{"compound": "chromium tantalum niobium nitride CrTa₂NbN₄", "space_group": "R3m", "method": "LDA", "remark": "doubtful: the result may owe much to the strain of another method's geometry", "maximum site-projected spin moment [Bohr magnetons]": 2.425}
{"compound": "magnesium cobalt nickel oxide Mg₅CoNi₂O₈", "space_group": "P4/mmm", "method": "HSE06", "remark": "not the ground state", "maximum site-projected spin moment [Bohr magnetons]": 2.728}
{"compound": "magnesium manganese oxide Mg₃MnO₄", "space_group": "Pmmm", "system": "+1.6% biaxial strain in (010), no Poisson relaxation", "method": "r²SCAN", "maximum site-projected spin moment [Bohr magnetons]": 4.303, "orbital moment of the most magnetic element [Bohr magnetons]": 0.002, "total energy per atom referenced to zero strain [meV per atom]": 5.677, "average in-plane stress (σxx + σyy)/2 (tensile > 0) [GPa]": 5.595}
{"compound": "rubidium magnesium antimonide RbMg₄Sb₃", "space_group": "R-3m", "system": "V_Sb (q = 0) (8-fold site), periodic cell with 32 atoms", "method": "r²SCAN", "maximum site-projected spin moment [Bohr magnetons]": 0.058}